| crystal | space group | theory | result |
|---|---|---|---|
| BaHf2O6Sr | Fm-3m | WC | νH 0.240; polycrystalline P-wave velocity 6.361 km/s; shear sound speed (polycrystalline) 3.723 km/s; θD from elastic constants 509.0 K |
| B3InN4 | P-43m | DFT (PBE) | νH 0.271; empirically predicted hardness HV 21.38 GPa; polycrystalline P-wave velocity 9.335 km/s; shear sound speed (polycrystalline) 5.234 km/s; θD from elastic constants 861.3 K |